DFT results

Formula, Symmetry, Theory, Remark, Result
wurtzite cadmium sulphide, "P63mc, #186", "MACE-MPA-0 (a learned potential that was trained on PBE), at its own relaxed structure and not DFT's", -, cell volume V 105.3 Å³; number of atoms in the cell 4
Ag2PdPt3, "P-3m1, #164", r2SCAN, -, cell volume V 94.32 Å³; number of formula units Z 1; volume per atom 15.72 Å³
Fe3IrP2, Pmc21, r2SCAN, -, cell volume V 138.1 Å³; number of formula units Z 2; volume per atom 11.51 Å³
Be5Cu5Pd2, "P-3m1, #164", r2SCAN, -, cell volume V 126.4 Å³; number of atoms in the cell 12
CoMn, "R-3m, #166", PBEsol, doubtful, cell volume V (hexagonal axes) 60.34 Å³; number of atoms in the cell 6
Ac4BiPd5, "Immm, #71", r2SCAN, -, cell volume V (Z = 2) 542.2 Å³
simple cubic antimony, -, PBEsol, -, cell volume V (1 atom) 28.75 Å³
HfK2Pu2Te6, "C2/m, #12", r2SCAN+rVV10, -, cell volume V 820.8 Å³; number of formula units Z 2